DFT results

r²SCAN predicts that Gd$_{5}$O$_{4}$(SeO$_{3}$)$_{2}$Br$_{3}$ (space group C2/m, #12) (for T = 300 K) has a phonon frequency below which 50% of the heat is carried of 47 1/cm and a phonon frequency below which 90% of the heat is carried of 432 1/cm.

r²SCAN predicts that copper selenate (space group C2/c, #15) (for T = 600 K) has a phonon frequency below which 50% of the heat is carried of 49 1/cm and a phonon frequency below which 90% of the heat is carried of 207 1/cm.

r²SCAN gives Sr$_{2}$MgPtO$_{6}$ (space group R-3, #148) (for T = 300 K) a phonon frequency below which 50% of the heat is carried of 84 1/cm and a phonon frequency below which 90% of the heat is carried of 365 1/cm.

r2SCAN+rVV10 gives SrYAgTe3 (space group P21/m) (at 300 K) a phonon frequency below which 50% of the heat is carried of 30 1/cm and a phonon frequency below which 90% of the heat is carried of 103 1/cm.

r²SCAN predicts that Ca$_{3}$Cu$_{2}$O$_{4}$Cl$_{2}$ (space group I4/mmm, #139) (for T = 300 K) has a phonon frequency below which 50% of the heat is carried of 112 1/cm and a phonon frequency below which 90% of the heat is carried of 330 1/cm.

r2SCAN+U predicts that InCrSbO$_{6}$ (space group P4$_{2}$nm, #102) (for T = 300 K) has a phonon frequency below which 50% of the heat is carried of 79 1/cm and a phonon frequency below which 90% of the heat is carried of 181 1/cm.

r²SCAN predicts that Mg$_{2}$Rh$_{3}$O$_{8}$ (space group C2/m, #12) (for T = 300 K) has a phonon frequency below which 50% of the heat is carried of 80 1/cm and a phonon frequency below which 90% of the heat is carried of 179 1/cm.

r2SCAN+U predicts that congolite (iron chlorine boracite) (for T = 300 K) has a phonon frequency below which 50% of the heat is carried of 71 1/cm and a phonon frequency below which 90% of the heat is carried of 230 1/cm.